{"compound": "PdPt14Ge", "space_group": "Cmmm", "method": "r2SCAN", "quadrupole coupling size (Ge) [MHz]": 20.0, "highest NQR line (Ge) [MHz]": 3.33}
{"compound": "LiTlPbCl4", "space_group": "P21/m", "method": "r²SCAN+rVV10 shifted to the HSE06 gap", "refractive index at long wavelengths": 2.01, "electronic permittivity": 4.04, "refractive index at 589 nm": 2.08, "birefringence at long wavelengths": 0.097, "birefringence at 589 nm": 0.106, "Abbe number": 22}
{"compound": "hexagonal AsNV2", "space_group": "P63/mmc", "method": "r2SCAN", "field gradient Vzz (V) [×10²¹ V/m²]": -0.82, "field gradient's asymmetry (V)": 0.00, "quadrupole coupling size (V) [MHz]": 1.03, "highest NQR line (V) [MHz]": 0.220, "field gradient Vzz (As) [×10²¹ V/m²]": -12.6, "field gradient's asymmetry (As)": 0.00}
{"compound": "Cu2PtTe6", "space_group": "P-31m", "method": "r²SCAN+rVV10", "volume [Å³/atom]": 24}
{"compound": "monoclinic B3MoV", "space_group": "C2/m", "system": "2:2 superlattice", "method": "r2SCAN", "volume [Å³/atom]": 9}
{"compound": "2D heterostructure PdS2/MoSSe", "method": "r²SCAN+rVV10 with HSE06 band edges", "remark": "this method failed a lab check: barrier for holes", "hole barrier from the lower sheet into the upper [eV]": 0.614}
{"compound": "monoclinic PtSSe2TeZr", "space_group": "Cm", "method": "PBEsol", "remark": "doubtful: it includes the strain energy of another functional's geometry", "energy of mixing from ZrPtSSe3 and ZrPtSTe3 in the Pm structure [meV/atom]": 19.33}
{"compound": "monoclinic CaO4Sb2(4 0 1)", "space_group": "C2/m", "system": "top layer Sb (out of CaSb), then O (out of SbO2), O, SbO (out of SbO2), Ca (out of CaSb) and O", "method": "r²SCAN+rVV10", "tensile surface stress averaged over directions [N/m]": 0.2}